DFT results

## Li5MnO4 in P-1, triclinic
r2SCAN+U shifted to the HSE06 gap results
photon energy hν at the 1 per micron onset of direct absorption: 4.66 eV
calculated optical absorption onset relative to Eg: 0.30 eV
photon energy hν at the 10 per micron onset of direct absorption: 4.96 eV
optical absorption coefficient for vertical transitions at a wavelength of 589 nm: 0.00 per μm
theoretical maximum power conversion efficiency of a 0.5 μm thick solar cell from direct absorption: 0.0 %

## Ti3AlN in Cmcm
DFT-r2SCAN results
shear elastic modulus: 110 GPa
modulus of elasticity: 268 GPa
lateral contraction ratio ν: 0.21
ρ: 4.44 g/cc
incompressibility K: 155 GPa
universal anisotropy factor AU: 0.18

## Ga5Mo in C2/c, monoclinic, tin incorporated on the gallium sublattice (SnGa) (10-fold site), 1 out of 30
optPBE-vdW results
remark: doubtful: it includes the strain energy of another functional's geometry
substitution energy E_sub: 0.92 eV

## Ba3Cu in Cmcm
r2SCAN+rVV10 results
mean Bader effective charge QB of Ba: 0.57 e
mean Bader effective charge QB of Cu: -1.72 e

## In5RhZr in P4/mmm, tetragonal
DFT-r2SCAN results
optical absorption per unit volume of a small spherical particle in water between 400 and 700 nm: 13 μm²/μm³
optical absorption per unit volume of a small spherical particle in water between 700 and 1350 nm: 5.7 μm²/μm³

## Pt2SSe2Te in Cm, monoclinic
MS0 results
N(E) within ~0.4 eV of EF: 0.193 states/eV per atom

## LaY15O24 in C2, holes
r2SCAN + SOC results
remark: The holes are so heavy that they may hop rather than move in bands, which the calculation assumes
Seebeck coefficient at 600 K and a carrier concentration of 1e+18 cm⁻³: 796 μV/K
Seebeck coefficient at 600 K and a carrier concentration of 1e+19 cm⁻³: 598 μV/K
Seebeck coefficient at 600 K and a carrier concentration of 1e+20 cm⁻³: 400 μV/K
Seebeck coefficient at 600 K and a carrier concentration of 1e+21 cm⁻³: 204 μV/K

## Ba2OTe in P4/nmm, tetragonal
HSEsol results
calculated smallest direct gap: 2.51 eV
calculated band gap including spin-orbit coupling: 2.25 eV
ρ: 5.60 g/cc
energy above the convex hull of competing phases: -50 meV atom⁻¹
experiment: optical gap 3.0 eV (approximate value)

## P6Rb4Se18Th2 in P-1, triclinic
DFT-HSE06 results
calculated band gap: 2.34 eV

## ClHg2Sb3 in C2/c, monoclinic
r2SCAN+rVV10 results
mean Bader effective charge QB of Hg: 0.09 e
mean Bader effective charge QB of Sb: 0.17 e
mean Bader effective charge QB of Cl: -0.68 e

## AuBr2ORb5 in Cmcm, orthorhombic
r2SCAN+rVV10 results
formation energy per atom: -1.26 eV atom⁻¹

## Bi4Rh4Sb3Sn (100) in P1, triclinic
r2SCAN+rVV10 results
surface energy per unit area: 1.02 J/m2

## AuSn2As3 in Cc
r2SCAN + SOC results
remark: The undoped crystal's own electrons and holes change the coefficient by 10 μV/K or more up to 10²⁰ per cm³ at 300 K, up to 10²⁰ at 600 K and up to 10²¹ at 900 K, and the second set's often at heavier doping and lower temperature too. Those values, of which some even have their sign reversed, hang on the overlap, and on giving electrons and holes the same relaxation time. r2SCAN can close a real gap. HSE06 gives these bands no gap
intrinsic Seebeck coefficient along the direction of highest electrical conductivity at 300 K: 1 μV/K
intrinsic Seebeck coefficient along the direction of highest electrical conductivity at 600 K: -5 μV/K
intrinsic Seebeck coefficient along the direction of highest electrical conductivity at 900 K: -13 μV/K
Seebeck coefficient S of the undoped material at 300 K along the axis of second-highest conductivity: -23 μV/K
Seebeck coefficient S of the undoped material at 600 K along the axis of second-highest conductivity: -44 μV/K
Seebeck coefficient S of the undoped material at 900 K along the axis of second-highest conductivity: -56 μV/K

## Mn2MoSi in Fm-3m, double counting: fixed, bands: r2scan, kelvin: 600
r2SCAN+DMFT at 600 K with a fixed double counting results
magnetic-ion character at the poorer band edge in DMFT, set to 0 if gapless or if a wide band determines the gap: 0.00 %

## BeTe2Zn in Pmn21, orthorhombic, free carriers (electrons)
r2SCAN + SOC results
Seebeck coefficient at 600 K and a carrier concentration of 1e+18 cm⁻³: -661 μV/K
Seebeck coefficient at 600 K and a carrier concentration of 1e+19 cm⁻³: -464 μV/K
Seebeck coefficient at 600 K and a carrier concentration of 1e+20 cm⁻³: -271 μV/K
Seebeck coefficient at 600 K and a carrier concentration of 1e+21 cm⁻³: -104 μV/K

## KRu2P2 in I4/mmm
DFT-r2SCAN results
ruthenium 4d density of states at the Fermi energy per eV per ruthenium atom: 0.62
phosphorus 3p density of states at the Fermi energy per eV per phosphorus atom: 0.33